Computed values

## C16H11N4O3Re (No. 2)
r2SCAN+rVV10 results
convex hull distance ΔE_hull: 215 meV per atom
cohesive energy: 5.44 eV per atom
volumetric mass density: 2.24 g cm⁻³
energy of formation including the spin-orbit interaction: -0.160 eV per atom

## Fe4Ni5Rh2 intermetallic (No. 2)
r2SCAN with spin–orbit coupling results
magnetization due to electron spin: 1.53 T

## bismuth rhodium sulfide BiRhS (No. 198), nitrogen-for-sulfur substitution (N(S))
r2SCAN with HSE06 band edges results
0–0 transition energy for electron capture starting from charge state 0: 0.47 eV
Franck–Condon shift for electron capture at charge 0: 0.40 eV
mean phonon energy Eph for capture of an electron by the 0 charge state: 22 meV
lower bound on the HR factor for electron capture at charge 0: 18.3
classical barrier for nonradiative electron capture in the 0 charge state: 0.00 eV

## α-YSF (P4/nmm), neutral S vacancy, S-rich
r2SCAN meta-GGA results
unrelaxed defect formation energy: 4.36 eV
net magnetic moment change Δμ: 0.1 Bohr magnetons

## Sc2RhZn16 intermetallic (No. 160)
r2SCAN meta-GGA results
real part of the dielectric constant at a wavelength of 633 nm: -2.2
imaginary part of the dielectric function at 633 nm: 21

## sodium dysprosium bismuth telluride Na3Dy2BiTe6 (No. 12)
r2SCAN+rVV10 results
remark: 4f levels left out
convex hull distance ΔE_hull: 5 meV per atom
volumetric mass density: 6.02 g cm⁻³
energy of formation including the spin-orbit interaction: -1.225 eV per atom

## ordered Ga0.5Al0.5N (No. 156), nitrogen diffusion via vacancies, ion charge: -3, path: the easiest
HSE06 on a learned potential's paths results
migration barrier: 2.94 eV

## Mg2Hg2OF6 (No. 227)
HSE06 hybrid DFT results
calculated smallest direct gap: 2.93 eV
calculated band-gap energy (incl. SOC): 2.67 eV
calculated minimum direct band gap with spin-orbit coupling: 2.67 eV

## ErAs/InP(110) Schottky contact
r2SCAN meta-GGA results
interfacial energy: -0.265 J/m²

## yttrium aluminum nitride YAl3N4 (No. 8), N 1s XPS peak
HSE06 hybrid DFT results
EB referred to the valence-band maximum (VBM): 393.86 eV

## Na2BeB2O5 (No. 15)
r2SCAN meta-GGA results
modulus of rigidity (G): 34 GPa
elastic modulus: 86 GPa

## MoMnFeAl intermetallic (No. 99), (100)-plane biaxial strain: +1.2%
DFT-LDA results
mean density of states in a window of roughly ±0.2 eV centred on EF: 0.453 states/eV per atom
mean Fermi velocity ⟨vF⟩: 2.644 10⁵ m/s
strain-induced change in total energy: 4.492 meV per atom
half-trace of the in-plane stress tensor (compression negative): 5.104 GPa

## calcium rhodium copper silicide CaRhCuSi2 (No. 119)
r2SCAN meta-GGA results
Ca 3d projected DOS at the Fermi level (states/eV per Ca atom): 0.37
Rh 4d projected DOS at the Fermi level (states/eV per Rh atom): 0.73
Cu 3d projected DOS at the Fermi level (states/eV per Cu atom): 0.17
Si 3p projected DOS at the Fermi level (states/eV per Si atom): 0.43

## calcium yttrium nickel oxide CaYNiO4 (No. 107)
HSE06 hybrid DFT results
calculated energy gap for one spin direction: 3.52 eV

## AlB2-type zirconium diboride, -2.4% axial strain along [1-100] at fixed cross-section
HSE06 hybrid DFT results
remark: without LO-TO splitting
highest optical phonon frequency at Γ: 878 cm⁻¹

## C14H13N5OZn (No. 2)
r2SCAN with spin–orbit coupling results
r2SCAN Eg w/ SOC: 2.61 eV

## ZrGeO4 (I41/a), (001) surface
r2SCAN meta-GGA results
surface ionization energy: 7.82 eV

## cesium hexachlorotitanate(III) (Cs3TiCl6) (No. 15)
r2SCAN+U+rVV10 results
Pugh ratio (K/G): 2.32
longitudinal elastic wave velocity (vl): 3.01 km s⁻¹
speed of sound (transverse waves): 1.57 km s⁻¹
Debye-averaged speed of sound: 1.76 km s⁻¹
θ_Debye: 165 K
minimum lattice thermal conductivity κ_min: 0.34 W m⁻¹ K⁻¹

## calcium nickel phosphide Ca2NiP2 (No. 12)
r2SCAN meta-GGA results
unscreened Drude plasma energy: 2.63 eV
minimum unscreened plasma energy over polarizations: 0.95 eV
energy of the lowest plasmon mode: 15.51 eV
solar absorptance at zero transmittance: 60 %
visible transmittance T_vis at a film thickness of 10 nm: 42 %
hyperbolic bandwidth: 0.30 eV

## MgIn12Bi7 intermetallic (No. 148)
r2SCAN+rVV10 results
DOS at EF: 0.42 per eV per atom

## C6H4AgN5 (P-1), holes
r2SCAN with spin–orbit coupling results
remark: The holes are so heavy that they may hop rather than move in bands, which the calculation assumes
thermoelectric power at 600 K and a carrier density of 1e+18 cm⁻³: 785 uV/K
thermoelectric power at 600 K and a carrier density of 1e+19 cm⁻³: 586 uV/K
thermoelectric power at 600 K and a carrier density of 1e+20 cm⁻³: 388 uV/K
thermoelectric power at 600 K and a carrier density of 1e+21 cm⁻³: 189 uV/K

## zinc tungsten nitride ZnWN2 (No. 194)
Boltzmann equation in r2SCAN results
fractional contribution of intermode tunnelling to κph at T = 300 K from the phonon Boltzmann equation in r2SCAN: 1.02 %
lattice thermal conductivity anisotropy ratio κ_max/κ_min at 300 K (BTE, r2SCAN): 3.22
lowest principal lattice thermal conductivity at 300 K from the phonon Boltzmann equation with r2SCAN force constants: 6.91 W m⁻¹ K⁻¹
mean ratio of phonon line width to phonon frequency at 300 K (DFT-BTE, r2SCAN): 1.24 %
directionally averaged lattice contribution to the thermal conductivity at 300 K (DFT, r2SCAN): 17.16 W m⁻¹ K⁻¹

## lanthanum aluminum oxide La3AlO (No. 221)
MACE-MPA-0 (machine-learned potential) results
volume per atom: 25.4 Å³ per atom

## MgHgSnPbP4 (No. 82)
HSE06 hybrid DFT results
me*: 0.07 m₀